First-principles data

Q: What does RPBE give for a (001) slab of Pd$_2$Be in I4/mmm?
A: The C adsorption energy (RPBE) is 2.74 eV, the RPBE adsorption energy of CH$_3$ is 1.01 eV and the RPBE adsorption energy difference ΔE_C − ΔE_CH$_3$ is 1.72 eV.